Simulation summary

- monoclinic Ru1 S4 Ti2 in C2/m: DFT (r2SCAN) plasma frequency 2.78 eV, rms Fermi velocity 2.99 ×10⁵ m/s, resistivity times mean free path 20.7 ×10⁻¹⁶ Ω m², lowest plasma frequency 2.26 eV, highest plasma frequency 3.04 eV, resistivity times mean free path along best axis 18.0 ×10⁻¹⁶ Ω m²
- tetragonal Ba1 La4 in I4/mmm: DFT (r2SCAN) plasma frequency 2.40 eV, rms Fermi velocity 2.89 ×10⁵ m/s, resistivity times mean free path 27.2 ×10⁻¹⁶ Ω m², lowest plasma frequency 0.99 eV, highest plasma frequency 2.86 eV, resistivity times mean free path along best axis 19.8 ×10⁻¹⁶ Ω m²
- tetragonal Ir3 La2 Pt1 Sn4 in P-4m2: DFT (r2SCAN) plasma frequency 3.49 eV, rms Fermi velocity 4.52 ×10⁵ m/s, resistivity times mean free path 19.3 ×10⁻¹⁶ Ω m², lowest plasma frequency 1.62 eV, highest plasma frequency 4.12 eV, resistivity times mean free path along best axis 14.1 ×10⁻¹⁶ Ω m²
- MgPdPtCu in F-43m: DFT (r2SCAN) plasma frequency 5.83 eV, rms Fermi velocity 9.92 ×10⁵ m/s, resistivity times mean free path 14.5 ×10⁻¹⁶ Ω m²
- tetragonal Ag1 Ga2 Sc1 in P4/mmm: DFT (r2SCAN) plasma frequency 6.40 eV, rms Fermi velocity 7.84 ×10⁵ m/s, resistivity times mean free path 9.83 ×10⁻¹⁶ Ω m², lowest plasma frequency 5.96 eV, highest plasma frequency 6.61 eV, resistivity times mean free path along best axis 9.20 ×10⁻¹⁶ Ω m²
- hexagonal Al2 Cr1 Zr6 in P-62m: DFT (r2SCAN) plasma frequency 2.08 eV, rms Fermi velocity 2.01 ×10⁵ m/s, resistivity times mean free path 25.4 ×10⁻¹⁶ Ω m², lowest plasma frequency 1.39 eV, highest plasma frequency 3.02 eV, resistivity times mean free path along best axis 13.5 ×10⁻¹⁶ Ω m²
- tetragonal Co4 La1 Na1 P4 in P4/mmm: DFT (r2SCAN) plasma frequency 3.85 eV, rms Fermi velocity 3.98 ×10⁵ m/s, resistivity times mean free path 14.0 ×10⁻¹⁶ Ω m², lowest plasma frequency 3.33 eV, highest plasma frequency 4.09 eV, resistivity times mean free path along best axis 12.4 ×10⁻¹⁶ Ω m²
- monoclinic As1 Fe2 S3 in Pm: DFT (r2SCAN) plasma frequency 1.08 eV, rms Fermi velocity 3.00 ×10⁵ m/s, resistivity times mean free path 132 ×10⁻¹⁶ Ω m², lowest plasma frequency 0.59 eV, highest plasma frequency 1.52 eV, resistivity times mean free path along best axis 74.9 ×10⁻¹⁶ Ω m²
- tetragonal B4 Cr1 V1 in I-4m2: DFT (r2SCAN) plasma frequency 3.41 eV, rms Fermi velocity 3.38 ×10⁵ m/s, resistivity times mean free path 15.4 ×10⁻¹⁶ Ω m², lowest plasma frequency 1.35 eV, highest plasma frequency 4.06 eV, resistivity times mean free path along best axis 10.9 ×10⁻¹⁶ Ω m²
- rhombohedral Cr3 Si1 Ta2 in R-3m: DFT (r2SCAN) plasma frequency 2.99 eV, rms Fermi velocity 3.88 ×10⁵ m/s, resistivity times mean free path 22.6 ×10⁻¹⁶ Ω m², lowest plasma frequency 2.88 eV, highest plasma frequency 3.05 eV, resistivity times mean free path along best axis 22.0 ×10⁻¹⁶ Ω m²
- orthorhombic Co1 Pt5 in Cmmm: DFT (r2SCAN) plasma frequency 5.61 eV, rms Fermi velocity 4.22 ×10⁵ m/s, resistivity times mean free path 7.81 ×10⁻¹⁶ Ω m², lowest plasma frequency 4.95 eV, highest plasma frequency 6.06 eV, resistivity times mean free path along best axis 6.87 ×10⁻¹⁶ Ω m²
- orthorhombic Cs2 Rb1 Sb2 Sn1 in Ibam: r2SCAN+rVV10 plasma frequency 1.69 eV, rms Fermi velocity 3.70 ×10⁵ m/s, resistivity times mean free path 66.7 ×10⁻¹⁶ Ω m², lowest plasma frequency 0.47 eV, highest plasma frequency 2.72 eV, resistivity times mean free path along best axis 27.1 ×10⁻¹⁶ Ω m²
- Au5InSb in P4/mmm: DFT (r2SCAN) plasma frequency 6.57 eV, rms Fermi velocity 10.3 ×10⁵ m/s, resistivity times mean free path 12.3 ×10⁻¹⁶ Ω m², lowest plasma frequency 6.44 eV, highest plasma frequency 6.63 eV, resistivity times mean free path along best axis 11.9 ×10⁻¹⁶ Ω m²
- tetragonal Al1 Ni1 Rh2 in P4/mmm: DFT (r2SCAN) plasma frequency 2.88 eV, rms Fermi velocity 2.04 ×10⁵ m/s, resistivity times mean free path 15.1 ×10⁻¹⁶ Ω m², lowest plasma frequency 2.37 eV, highest plasma frequency 3.10 eV, resistivity times mean free path along best axis 13.4 ×10⁻¹⁶ Ω m²
- ScPd2Bi in Fm-3m: DFT (r2SCAN) plasma frequency 3.43 eV, rms Fermi velocity 5.11 ×10⁵ m/s, resistivity times mean free path 23.6 ×10⁻¹⁶ Ω m²
- tetragonal Al2 Ca1 Sc1 in P4/mmm: DFT (r2SCAN) plasma frequency 4.22 eV, rms Fermi velocity 5.61 ×10⁵ m/s, resistivity times mean free path 16.2 ×10⁻¹⁶ Ω m², lowest plasma frequency 3.97 eV, highest plasma frequency 4.34 eV, resistivity times mean free path along best axis 15.7 ×10⁻¹⁶ Ω m²
- cubic In2 Ir3 La5 in I213: DFT (r2SCAN) plasma frequency 1.69 eV, rms Fermi velocity 1.57 ×10⁵ m/s, resistivity times mean free path 29.7 ×10⁻¹⁶ Ω m²
- Zr2CuAuGa2 in P3m1: DFT (r2SCAN) plasma frequency 2.33 eV, rms Fermi velocity 3.53 ×10⁵ m/s, resistivity times mean free path 37.9 ×10⁻¹⁶ Ω m², lowest plasma frequency 1.86 eV, highest plasma frequency 2.53 eV, resistivity times mean free path along best axis 35.0 ×10⁻¹⁶ Ω m²
- NiRu5Al6 in Immm: DFT (r2SCAN) plasma frequency 4.91 eV, rms Fermi velocity 4.13 ×10⁵ m/s, resistivity times mean free path 10.1 ×10⁻¹⁶ Ω m², lowest plasma frequency 4.32 eV, highest plasma frequency 5.31 eV, resistivity times mean free path along best axis 9.32 ×10⁻¹⁶ Ω m²
- tetragonal Hf4 Ni1 Si1 in P4/mcc: DFT (r2SCAN) plasma frequency 2.72 eV, rms Fermi velocity 2.73 ×10⁵ m/s, resistivity times mean free path 20.4 ×10⁻¹⁶ Ω m², lowest plasma frequency 2.21 eV, highest plasma frequency 3.52 eV, resistivity times mean free path along best axis 13.2 ×10⁻¹⁶ Ω m²
- tetragonal Hf1 Pd5 Sn1 in P4/mmm: DFT (r2SCAN) plasma frequency 2.88 eV, rms Fermi velocity 5.19 ×10⁵ m/s, resistivity times mean free path 36.2 ×10⁻¹⁶ Ω m², lowest plasma frequency 2.79 eV, highest plasma frequency 2.92 eV, resistivity times mean free path along best axis 34.9 ×10⁻¹⁶ Ω m²
- hexagonal Al1 Ni1 Tm1 in P-62m: DFT (r2SCAN) plasma frequency 4.28 eV, rms Fermi velocity 4.18 ×10⁵ m/s, resistivity times mean free path 12.1 ×10⁻¹⁶ Ω m², lowest plasma frequency 3.51 eV, highest plasma frequency 5.51 eV, resistivity times mean free path along best axis 7.63 ×10⁻¹⁶ Ω m²
- tetragonal Au2 Ca1 Ga1 Ge1 in P4/nmm: DFT (r2SCAN) plasma frequency 5.61 eV, rms Fermi velocity 8.02 ×10⁵ m/s, resistivity times mean free path 13.1 ×10⁻¹⁶ Ω m², lowest plasma frequency 5.51 eV, highest plasma frequency 5.67 eV, resistivity times mean free path along best axis 12.2 ×10⁻¹⁶ Ω m²
- rhombohedral Co7 Mn2 Y3 in R-3m: DFT (r2SCAN) plasma frequency 2.87 eV, rms Fermi velocity 2.85 ×10⁵ m/s, resistivity times mean free path 20.4 ×10⁻¹⁶ Ω m², lowest plasma frequency 2.50 eV, highest plasma frequency 3.04 eV, resistivity times mean free path along best axis 18.6 ×10⁻¹⁶ Ω m²
- rhombohedral Ca4 Mg1 N8 Ta3 in R-3m: DFT (r2SCAN) plasma frequency 3.38 eV, rms Fermi velocity 6.30 ×10⁵ m/s, resistivity times mean free path 27.2 ×10⁻¹⁶ Ω m², lowest plasma frequency 3.16 eV, highest plasma frequency 3.48 eV, resistivity times mean free path along best axis 26.0 ×10⁻¹⁶ Ω m²
- Pt4Ag in Immm: DFT (r2SCAN) plasma frequency 5.21 eV, rms Fermi velocity 3.67 ×10⁵ m/s, resistivity times mean free path 8.53 ×10⁻¹⁶ Ω m², lowest plasma frequency 3.61 eV, highest plasma frequency 6.43 eV, resistivity times mean free path along best axis 5.96 ×10⁻¹⁶ Ω m²
- hexagonal Bi1 Si3 Zr5 in P63/mcm: DFT (r2SCAN) plasma frequency 2.64 eV, rms Fermi velocity 3.71 ×10⁵ m/s, resistivity times mean free path 29.1 ×10⁻¹⁶ Ω m², lowest plasma frequency 2.11 eV, highest plasma frequency 3.47 eV, resistivity times mean free path along best axis 18.6 ×10⁻¹⁶ Ω m²
- ScHf3Zr2N6 in C2/m: DFT (r2SCAN) plasma frequency 5.84 eV, rms Fermi velocity 7.32 ×10⁵ m/s, resistivity times mean free path 11.4 ×10⁻¹⁶ Ω m², lowest plasma frequency 4.80 eV, highest plasma frequency 6.61 eV, resistivity times mean free path along best axis 9.48 ×10⁻¹⁶ Ω m²
- cubic P3 Sr4 in I-43d: r2SCAN+rVV10 plasma frequency 1.71 eV, rms Fermi velocity 1.77 ×10⁵ m/s, resistivity times mean free path 33.6 ×10⁻¹⁶ Ω m²
- beta-Au2Al: DFT (r2SCAN) plasma frequency 6.23 eV, rms Fermi velocity 10.3 ×10⁵ m/s, resistivity times mean free path 13.7 ×10⁻¹⁶ Ω m², lowest plasma frequency 5.02 eV, highest plasma frequency 6.81 eV, resistivity times mean free path along best axis 11.7 ×10⁻¹⁶ Ω m²
- FePt4 in I4/m: DFT (r2SCAN) plasma frequency 4.56 eV, rms Fermi velocity 3.41 ×10⁵ m/s, resistivity times mean free path 10.1 ×10⁻¹⁶ Ω m², lowest plasma frequency 4.45 eV, highest plasma frequency 4.62 eV, resistivity times mean free path along best axis 9.74 ×10⁻¹⁶ Ω m²
- monoclinic Au6 In1 Zr1 in C2/m: DFT (r2SCAN) plasma frequency 3.82 eV, rms Fermi velocity 6.69 ×10⁵ m/s, resistivity times mean free path 24.3 ×10⁻¹⁶ Ω m², lowest plasma frequency 2.94 eV, highest plasma frequency 4.48 eV, resistivity times mean free path along best axis 17.9 ×10⁻¹⁶ Ω m²